DFT results

compound & symmetry & case & method & remark & result \\
\hline
C11H9BrCl2O2 & P-1, triclinic & - & r2SCAN+rVV10 shifted to the HSE06 gap & - & n_∞ 1.85; electronic contribution to the dielectric constant 3.42; n at 589 nm 1.93; optical anisotropy Δn in the long-wavelength limit 0.471; birefringence value (Δn) at λ = 589 nm 0.609; Abbe number 11 \\
Rb2BaNp2S7 & I4/mmm, tetragonal & - & r2SCAN+rVV10 & - & d_NN(Np–S) 2.44 Å; d_NN(Rb–S) 3.33 Å; d_NN(Ba–S) 3.49 Å \\
In4GaP4As & Imm2, orthorhombic & (1 0 0) face, 4.1 Å film & r2SCAN & - & computed smallest valence-to-conduction band gap at the same k-point 1.502 eV \\
Y3Al & Pm-3m, cubic & - & r2SCAN & - & shear modulus 32 GPa; Young modulus 80 GPa \\
amorphous Ti0.3Si0.7O2/gallium nitride stack & - & - & dielectric-dependent PBE0 & a learned potential made the glass & computed E_g,ins 7.21 eV \\
F & Cmce & - & DD-PBE0 & - & computed band gap E_g 10.20 eV \\
stillwellite-type PrGeBO5 & P31, trigonal & at 600 K & r2SCAN & - & κ_ph ∥ a 1.8 W/m-K; lattice contribution to the b-axis thermal conductivity 1.8 W/m-K; phonon thermal conductivity parallel to c 3.3 W/m-K \\
Fr2MnVS4 & C2/c, monoclinic & - & r2SCAN+rVV10 & - & electric field gradient V_zz at V -7.29 ×10²¹ V/m²; EFG asymmetry parameter η at the V site 0.12; V quadrupolar coupling constant C_Q (absolute value) 9.17 MHz; maximum vanadium nuclear quadrupole resonance (NQR) frequency 1.96 MHz \\
In3GaS4 & Pm, monoclinic & neutral In-site vacancy (site 1 of 3), 32-atom cell, from the pure elements & HSE06 & doubtful: it includes the strain energy of another functional's geometry & E_f 3.88 eV \\
AgCuGa2Se4 & I-4, tetragonal & holes & r2SCAN + SOC & The undoped crystal's own electrons and holes change the coefficient by 10 μV/K or more up to 10¹⁸ per cm³ at 600 K and up to 10¹⁹ at 900 K, and the second set's often at heavier doping and lower temperature too. Those values, of which some even have their sign reversed, hang on the gap, and on giving electrons and holes the same relaxation time. r2SCAN usually makes a gap too narrow. HSE06 gives these bands a gap of 1.28 eV & maximum S²σ/τ at room temperature for abs(S) ≥ 100 μV/K 9.0 ×10¹⁰ W/(m K² s) \\
Hf2Cr2C3 & C2/m, monoclinic & (1 0 0) face, top layer a half-occupied layer of C, then Hf & r2SCAN & - & outward shift δz of outer C atoms with respect to mid-slab -0.23 Å \\
Mn2Ir2Al & I4/mmm, tetragonal & (1 0 7) face & r2SCAN & - & γ_surf 1.96 J/m^2 \\
K2FeFCl4 & P4/mmm, tetragonal & - & rSCAN & not the ground state & formation energy per atom -1.95 eV/atom \\
Sr2InPaO6 & P21/c, monoclinic & - & r2SCAN & - & mean atomic volume 14.9 Å³ per atom \\
silver oxide (100) [Pn-3m]/strontium hydride bromide (001) [P4/nmm] junction & - & - & r2SCAN+rVV10 & - & shortest distance across the interface 2.41 Å \\
UNiC2 & P4/nmm, tetragonal & - & r2SCAN & - & mean atoms-in-molecules (AIM) charge on U 1.86 e; mean atoms-in-molecules (AIM) charge on Ni 0.26 e; mean atoms-in-molecules (AIM) charge on C -1.06 e \\
La2Ni3RhAs4 & P-4m2, tetragonal & - & r2SCAN & - & elastic stiffness C11 195 GPa; elastic stiffness C12 85.8 GPa; elastic stiffness C13 95.6 GPa; elastic stiffness C33 180 GPa; elastic stiffness C44 75.7 GPa; elastic stiffness C66 41.3 GPa \\
Hf2SnS4Se2 & P-3m1 & - & HSE06+D3 & - & mean atomic volume 24.1 Å³ per atom \\
CaGeO3 perovskite & Pnma, orthorhombic & (1 2 0) face, top layer O, then O and Ca2Ge2O2, from the bulk band edges & HSE06 & - & surface IP 8.03 eV \\
cristobalite-type BAsO4 & I-4 & - & r2SCAN & - & in-plane (ab) electron effective mass 0.71 m_0; m_e*[001] 0.62 m_0 \\
BiCuO2 & P63/mmc & on the lattice of YCuO2 & PBEsol & - & softest optical mode frequency at q = 0 (negative if unstable) -31.91 cm-1 \\
Nb4Cr2Si5 & Ibam & - & r2SCAN & - & mean atoms-in-molecules (AIM) charge on Nb 0.87 e; mean atoms-in-molecules (AIM) charge on Cr 0.50 e; mean atoms-in-molecules (AIM) charge on Si -0.90 e \\
barium nickelate (10-10) [P63/mmc] with a hafnium nitride (100) [Fm-3m] overlayer & - & - & r2SCAN+rVV10 with HSE06 band edges & this method failed a lab check: a barrier's change between two metals on one substrate & Schottky barrier to the conduction band 0.532 eV; Schottky barrier to the valence band 2.66 eV \\
MgZr2In5 & Pbam, orthorhombic & - & r2SCAN & - & bare intraband plasma frequency ħω_p 4.46 eV; minimum unscreened plasma energy over polarizations 4.16 eV; lowest volume plasmon energy E_p 13.04 eV; solar-weighted absorptance of an optically thick sample 42 %; visible light transmission (VLT) through a 10 nm film 17 %; spectral width of the hyperbolic regime 0.00 eV \\